Calculated properties

Task: estimate the r²SCAN+rVV10 result for C15H7NO3S in P-1.
Answer: size of the S NMR quadrupolar coupling C<sub>Q</sub> 29.4 MHz and highest NQR transition frequency for S 16.4 MHz

Q: What does DFT (r2SCAN) give for Cu3Ag4 in I4/mmm?
A: The mean atoms-in-molecules (AIM) charge on Cu is 0.07 e and the mean atoms-in-molecules (AIM) charge on Ag is -0.05 e.

Task: estimate the DFT (r2SCAN) result for distrontium silicate (Sr<sub>2</sub>SiO<sub>4</sub>) in Fddd, no. 70.
Answer: E<sub>hull</sub> 53 meV/atom, cohesion energy 6.05 eV/atom and mass density 4.20 g/cm³
In experiments on Sr2SiO4 (phase not stated), the density is 4.5 g/cm³.

Task: estimate the r²SCAN+rVV10 result for Rb<sub>3</sub>Ac<sub>2</sub>ScTe<sub>6</sub> in C2/m, no. 12.
Answer: average Bader volume per Rb atom 30.5 Å3, average Bader volume per Sc atom 12.7 Å3, average Bader volume per Ac atom 27.6 Å3 and average Bader volume per Te atom 53.3 Å3

Task: estimate the r²SCAN+U result for CoGa2GeO6 in C2/c.
Answer: rigidity modulus 77.7 GPa, E-modulus 205 GPa, Poisson's ratio 0.32, mass density 5.78 g/cm³, bulk modulus B 185 GPa and elastic anisotropy index Aᵁ 0.62

Q: What does r²SCAN+U give for CrGe<sub>2</sub>O<sub>6</sub> in P4<sub>2</sub>/mnm, no. 136 (remark: the magnetic order is undecided)?
A: The maximum on-site magnetic moment is 1.75 Bohr magnetons, the volume magnetization μ<sub>0M</sub> is 0.00 T and the energy of the lowest non-ferromagnetic order relative to the ferromagnetic state is -0.4 meV per magnetic atom.

Q: What does hybrid DFT (HSE06) give for SrZnP in C2/m?
A: The lowest optical-branch frequency at the BZ center (negative for an imaginary mode) is 99.73 cm-1.

Q: What does r²SCAN+rVV10 give for PbCdSe<sub>2</sub> in Pmmn, no. 59?
A: The E<sub>f</sub> is -0.56 eV/atom.

Task: estimate the r²SCAN and r²SCAN+rVV10 result for Ca<sub>2</sub>In<sub>2</sub>S<sub>5</sub> in P-3m1, no. 164.
Answer: clamped-ion dielectric permittivity ε(∞) 5.06, ionic contribution to the dielectric constant 5.80, refractive index (RI) 2.25, birefringence Δn 0.009, below-gap reflectance 0.148 and α<sub>e</sub> 30.8 Å³ per formula unit

Task: estimate the DFT (r2SCAN) result for CrNi<sub>9</sub>Si<sub>2</sub> in P4/mmm, no. 123.
Answer: theoretical energy gap 0.00 eV

Task: estimate the DFT (r2SCAN) result for Ti<sub>6</sub>Nb<sub>5</sub>Pt in Immm, no. 71.
Answer: plasma frequency 4.08 eV, rms band velocity at the Fermi level 2.72 ×10⁵ m/s, electrical resistivity times electron MFP 8.77 ×10⁻¹⁶ Ω m², plasma frequency along the direction where it is lowest 3.51 eV, highest plasma frequency ω<sub>p</sub> in any direction 4.68 eV and ρλ along the most favorable axis 6.82 ×10⁻¹⁶ Ω m²

Q: What does DFT (r2SCAN) give for LiSr<sub>2</sub>Be(B<sub>2</sub>O<sub>5</sub>)(BO<sub>3</sub>) in P2<sub>1</sub>/c, no. 14?
A: The CBM effective mass is 0.57 m_e.

Task: estimate the DFT (r2SCAN) result for zircon-type thorium(IV) silicate.
Answer: rigidity modulus 61 GPa and E-modulus 164 GPa

Task: estimate the r²SCAN+rVV10 result for C<sub>5</sub>H<sub>4</sub>MgN<sub>2</sub>O<sub>5</sub> in P2<sub>1</sub>, no. 4.
Answer: valence-band density-of-states effective mass 9.9 m_e, effective density of states in the valence band at 300 K 7.8e+20 cm⁻³ and splitting of the top two valence bands 0.01 eV

Q: What does DFT (r2SCAN) give for BiSc2RuO8 in Cmmm?
A: The average Bader volume per Bi atom is 13.4 Å3, the average Bader volume per Sc atom is 8.4 Å3, the average Bader volume per Ru atom is 9.9 Å3 and the average Bader volume per O atom is 13.2 Å3.

Q: What does r²SCAN+rVV10 give for 68.1Y<sub>2</sub>O<sub>3</sub>-31.9TiO<sub>2</sub> glass (mol%) (remark: a learned potential made the glass)?
A: The ρ is 4.999 g/cm³, the E-modulus is 112.481 GPa, the ⟨CN_cation⟩ is 6.190, the average bond length is 2.236 Å and the formation energy per atom (E<sub>form</sub>) is -3.757 eV/atom.

Q: What does hybrid DFT (HSE06) give for n-type carriers in NaHoSe<sub>2</sub> in R-3m, no. 166?
A: The thermoelectric power at 300 K and a carrier density of 1e+18 cm⁻³ is -520 uV/K, the thermoelectric power at 300 K and a carrier density of 1e+19 cm⁻³ is -323 uV/K, the thermoelectric power at 300 K and a carrier density of 1e+20 cm⁻³ is -144 uV/K and the thermoelectric power at 300 K and a carrier density of 1e+21 cm⁻³ is -38 uV/K.

Q: What does DFT (r2SCAN) give for CsK<sub>2</sub>CuO<sub>2</sub> in I4/mmm, no. 139?
A: The E<sub>hull</sub> is 14 meV/atom, the cohesion energy is 3.17 eV/atom and the mass density is 3.79 g/cm³.

Q: What does hybrid DFT (HSE06) give for Cd<sub>4</sub>GeSe<sub>6</sub> in Cc, no. 9?
A: The theoretical energy gap is 1.65 eV.
As measured, Cd4GeSe6 (Cc) has a band gap of 1.77 eV (single crystal, direct, photocurrent quantum yield spectra).

Task: estimate the r²SCAN+rVV10 result for Cs2LiSbBr6 in Fm-3m.
Answer: average Bader volume per Cs atom 38.8 Å3, average Bader volume per Li atom 3.9 Å3, average Bader volume per Sb atom 19.6 Å3 and average Bader volume per Br atom 38.4 Å3

Task: estimate the DFT (r2SCAN) result for Ag<sub>5</sub>Bi<sub>2</sub>O<sub>6</sub> in P-31m, no. 162.
Answer: plasma frequency 1.45 eV, rms band velocity at the Fermi level 2.03 ×10⁵ m/s, electrical resistivity times electron MFP 49.4 ×10⁻¹⁶ Ω m², plasma frequency along the direction where it is lowest 1.38 eV, highest plasma frequency ω<sub>p</sub> in any direction 1.59 eV and ρλ along the most favorable axis 43.3 ×10⁻¹⁶ Ω m²

Task: estimate the r²SCAN+rVV10 result for La<sub>4</sub>SiTeSe<sub>2</sub> in P2/m, no. 10.
Answer: volume-specific absorption cross-section σ<sub>abs</sub>/V of a small sphere in H₂O (400–700 nm) 16 μm²/μm³ and volume-specific absorption cross-section σ<sub>abs</sub>/V of a small sphere in H₂O (700–1350 nm) 15 μm²/μm³

Q: What does r²SCAN with HSE06 band edges give for C on the As site (C<sub>As</sub>) in Zn<sub>2</sub>SnSiAs<sub>4</sub> in I-4, no. 82 (defect formation energy minimized over growth conditions)?
A: The formation energy (E<sub>F</sub> = E<sub>g</sub>/2) is 2.25 eV.

Q: What does r²SCAN + spin-orbit coupling give for CdZnTe2 in P-4m2?
A: The ratio of electrical conductivity to relaxation time at 600 K without doping is 3.6e-05 ×10¹⁸ per Ω m s and the ratio of electrical conductivity to relaxation time at 900 K without doping is 0.0029 ×10¹⁸ per Ω m s.

Q: What does DFT (r2SCAN) give for MgGeTeO<sub>6</sub> in P-31c, no. 163 (absolute temperature 300 K)?
A: The κ<sub>ph</sub> ∥ a is 15 W/mK, the κ<sub>L</sub> along b is 15 W/mK and the κ<sub>L</sub> along c is 6.3 W/mK.

Q: What does r²SCAN+rVV10 give for an YF<sub>3</sub>(010) (Pnma)/NbN(100) (Fm-3m) stack (remark: an idealized interface; this method failed its lab check)?
A: The clamped-ion inverse interface capacitance is 0.6 m²/F and the interface contribution to EOT (frozen ions) is 0.2 Å.

Task: estimate the GFN1-xTB (tight binding) result for In<sub>2</sub>GaAlN<sub>4</sub> in Imm2, no. 44 (biaxial ε<sub>∥</sub> = +1%, (001) plane).
Answer: cell volume per atom 15.2 A^3/atom

Q: What does DFT (r2SCAN) give for CoCrTeO6 in P-31c?
A: The average spin moment per Co atom including induced moments is 3.24 Bohr magnetons and the average spin moment per Cr atom including induced moments is 2.24 Bohr magnetons.

Task: estimate the DFT (PBEsol) result for HfCuZn<sub>2</sub> in F-43m, no. 216.
Answer: resistivity ρ at 300 K 16.6 uOhm cm

Q: What does hybrid DFT (HSE06) give for NaLiMgCl<sub>4</sub> in Imma, no. 74?
A: The theoretical energy gap is 6.54 eV.

Q: What does DFT (r2SCAN) give for AgPtF<sub>6</sub> in P-1, no. 2 (absolute temperature 300 K)?
A: The κ<sub>L</sub> along a in a single 100 nm grain is 1.4 W/mK, the lattice contribution to the thermal conductivity along b within one grain of size 100 nm is 1.6 W/mK and the lattice thermal conductivity along the c axis within a single 100 nm grain is 1.7 W/mK.

Task: estimate the DFT (r2SCAN) result for PtSi2 in Pnnm.
Answer: E<sub>f</sub> -0.42 eV/atom